* AgInSe2 (R3m, rhombohedral): r2SCAN+rVV10 ρ × λ (worst axis) 344 ×10⁻¹⁶ Ω m²
* Zr2Mo2C3 (C2/m, monoclinic): r²SCAN ρ × λ (worst axis) 17.3 ×10⁻¹⁶ Ω m²